First-principles data

| Compound | Space group | Theory | μ_n computed using full matrix elements [cm²/(V s)] | Hole mobility calculated with full matrix elements [cm²/(V s)] |
|---|---|---|---|---|
| InAlTe3 | No. 9 | full matrix elements in PBEsol, on HSE06's bands | 180 | 42 |